Simulation summary

Within WC, AlSi2 (R-3m) is found to have a unit cell volume (hexagonal axes, Z = 3) of 156.3 Å³ and a volume per atom of 17.37 Å³.
Within BEEF-vdW, MnAu₄ (I4/m) is found to have a cell volume V of 179.7 Å³, a number of atoms in the cell of 10 and a volume per atom of 17.97 Å³.
In₆PN₅ (P31m) was studied in PET-OMAD-S (machine-learned potential), where its unit cell volume (Z = 1) equals 202.5 Å³.
Within PET-MAD-S 1.6 (machine-learned potential), double perovskite Ba₂MgMoO₆ is found to have a cell volume V (40 atoms) of 530.3 Å³.
Within r2SCAN+rVV10, NaCl-type AmTe is found to have a unit cell volume of 264.2 Å³ and a number of atoms in the cell of 8.
Within PET-MAD-S 1.6 (machine-learned potential), Lu₂AsTe (R3̄m) is found to have a unit cell volume (hexagonal axes, Z = 3) of 298.0 Å³ and a volume per atom of 24.83 Å³.
BaSn (Pm-3m) was studied in r2SCAN, where its volume of the conventional unit cell (2 atoms) equals 76.32 Å³.
Co₄RhNiAl₆ (Imm2) was studied in PBEsol, where its cell volume V (Z = 2) equals 280.7 Å³.
nickelskutterudite (NiAs₃) (Im3̄) was studied in revPBE, where its cell volume V equals 605.6 Å³, its number of formula units Z equals 8 and its volume per atom equals 18.93 Å³.
CdS (P6₃mc) was studied in MACE-MPA-0+D3(BJ) (machine-learned potential), where its conventional cell volume equals 405.2 Å³ and its number of formula units Z equals 8.
Li2Fe2PAs (P4mm) was studied in PET-OMat-S (machine-learned potential), where its unit cell volume (6 atoms) equals 83.78 Å³.
Ti₂SiGe (C2/m) was studied in PET-MAD-S 1.6 (machine-learned potential), where its cell volume equals 121.6 Å³, its number of formula units Z equals 2 and its volume per atom equals 15.20 Å³.